First-principles data

Within PBEsol, ScRuNiAl (space group F$\bar{4}$3m, No. 216) is found to have a volume of the unit cell (Z = 4) of 222.6 Å³. Within PBEsol, CaAu$_2$GaGe (space group P4/nmm, No. 129) is found to have a volume of the unit cell of 199.3 Å³, a number of formula units Z of 2 and a volume per atom of 19.93 Å³. TaIrSe$_4$ (space group Cm, No. 8) was studied in r2SCAN+rVV10, where its volume of the unit cell (12 atoms) equals 264.2 Å³ and its volume per atom equals 22.02 Å³. Within r2SCAN, Sc$_8$In$_7$RhF$_{48}$ (space group R$\bar{3}$, No. 148) is found to have a volume of the unit cell (hexagonal axes) of 2868 Å³ and a number of formula units Z of 3. 3R-silver aluminate was studied in r2SCAN, where its volume of the unit cell (hexagonal axes, 12 atoms) equals 132.0 Å³ and its volume per atom equals 11.00 Å³. Within PBEsol, AlBAsSb (space group Pmm2, No. 25) is found to have a volume of the unit cell of 82.44 Å³, a number of formula units Z of 1 and a volume per atom of 20.61 Å³. Within HSE06, BeTh2O4Se (space group Pbcm) is found to have a volume of the unit cell of 459.2 Å³ and a number of formula units Z of 4. Within MACE-MPA-0 (machine-learned potential), HfZrSi$_2$O$_8$ (space group P$\bar{4}$m2, No. 115) is found to have a volume of the unit cell (12 atoms) of 139.6 Å³ and a volume per atom of 11.64 Å³. Ca$_6$ScPt$_3$ (space group P6$_3$mc, No. 186) was studied in PBE, where its volume of the unit cell (20 atoms) equals 562.8 Å³. Within r2SCAN, AgCuHgSiS4 (space group I-4) is found to have a volume of the unit cell of 331.1 Å³ and a number of formula units Z of 2. LaCuSi (space group P6$_3$/mmc, No. 194) was studied in PBEsol+U, where its volume of the unit cell (6 atoms) equals 124.3 Å³. Hf$_3$Zr$_3$GeSi$_2$ (space group P$\bar{6}$2m, No. 189) was studied in PBEsol, where its volume of the unit cell (9 atoms) equals 171.8 Å³ and its volume per atom equals 19.09 Å³.